Calculated properties

IrSn2 on 4H-SiC(0001) by r2SCAN with HSE06 band edges (remark: this method failed its lab check) → Schottky barrier height for electrons 1.50 eV, Schottky barrier height for holes 1.64 eV
hexagonal Re(0001)/rhombohedral Ba3As2O8(0001) stack by r2SCAN+rVV10 with HSE06 band edges (remark: this method failed a lab check: a barrier's change between two metals on one substrate) → Schottky barrier height for electrons 1.46 eV, Schottky barrier height for holes 4.81 eV
amorphous Si0.7Be0.3O1.7 on monolayer MoS2 by r2SCAN with hybrid band edges (remark: a learned potential made the glass; this method failed its lab check) → band offset CBM(Si0.7Be0.3O1.7) − CBM(MoS2) 3.12 eV, band offset VBM(MoS2) − VBM(Si0.7Be0.3O1.7) 3.838 eV
Pt(001)/polar orthorhombic hafnia-structured HfO2(210) stack by r2SCAN+rVV10 with HSE06 band edges → Schottky barrier height for electrons 3.65 eV [experiment: Pt on HfO2: Schottky barrier for electrons = 3.3 eV (film, from band gap minus valence band offset, XPS)]
hexagonal Nb4AlC3(0001)/trigonal Si3N4(10-10) stack by r2SCAN+rVV10 with HSE06 band edges (remark: this method failed a lab check: a barrier's change between two metals on one substrate) → Schottky barrier height for electrons 3.74 eV, Schottky barrier height for holes 2.40 eV
ScAs on InAlAs2(001) by r2SCAN with HSE06 band edges (remark: this method failed a lab check: a barrier's change between two contacts on one III–V crystal; this method failed a lab check: a barrier's change between two nitrides or other such compounds on Si or Ge) → Schottky barrier height for electrons 0.772 eV, Schottky barrier height for holes 0.588 eV
Co(0001)/layered boron nitride-structured BN(0001) stack by r2SCAN+rVV10 with HSE06 band edges → Schottky barrier height for electrons 3.15 eV
cubic V3Sb(110)/tetragonal CuGaTe2(110) stack by r2SCAN+rVV10 with HSE06 band edges (remark: this method failed a lab check: a barrier's change between two metals on one substrate) → Schottky barrier height for electrons 0.73 eV, Schottky barrier height for holes 0.47 eV
film of PdSi on 4H-SiC(000-1) by r2SCAN with HSE06 band edges (remark: this method failed its lab check) → Schottky barrier height for electrons 1.81 eV, Schottky barrier height for holes 1.32 eV
hexagonal C(0001)/antiperovskite K3OI(100) stack by r2SCAN+rVV10 with HSE06 band edges (remark: this method failed a lab check: a barrier's change between two metals on one substrate) → Schottky barrier height for electrons 1.65 eV, Schottky barrier height for holes 0.703 eV
film of YB12 on InGaP2(110) by r2SCAN with HSE06 band edges (remark: this method failed its lab check) → Schottky barrier height for electrons 0.61 eV, Schottky barrier height for holes 1.13 eV
fcc Pt(111)/rhombohedral RbLaO2(0001) stack by r2SCAN+rVV10 with HSE06 band edges (remark: this method failed a lab check: a barrier's change between two metals on one substrate) → Schottky barrier height for electrons 4.06 eV, Schottky barrier height for holes 0.687 eV
monoclinic HfTe3(10-1)/rhombohedral AgScO2(01-12) stack by r2SCAN+rVV10 with HSE06 band edges (remark: this method failed a lab check: a barrier's change between two metals on one substrate) → Schottky barrier height for electrons 1.66 eV, Schottky barrier height for holes 1.86 eV
AlB2-type YbSi2(11-20)/trigonal MgI2(0001) stack by r2SCAN+rVV10 with HSE06 band edges (remark: this method failed a lab check: a barrier's change between two metals on one substrate) → Schottky barrier height for electrons 0.921 eV, Schottky barrier height for holes 3.22 eV
NiSi(001)/Si(001) interface with Te substituted for Si, 1.12×10¹⁴ per cm² by HSE (remark: a nearly equal site gives another shift; an idealized interface; the same calculation in r2SCAN failed its lab check) → n-type Schottky barrier height 0.71 eV, Schottky barrier height for holes 0.44 eV
film of Yb3Si5 on SiGe(100) by r2SCAN with HSE06 band edges → Schottky barrier height for electrons 0.31 eV, Schottky barrier height for holes 0.73 eV